Formula; Symmetry; Method; Remark; ΔE_mix vs. Cm Ca₄Bi₄O₈IBr₃ and Cm Ca₄Bi₄O₈ICl₃ [meV atom⁻¹]
triclinic ordered CaBiO₂I₀.₂₅Br₀.₅Cl₀.₂₅; P1, no. 1; HSE06; doubtful: the cell and its end members may not have kept one structure; 1.342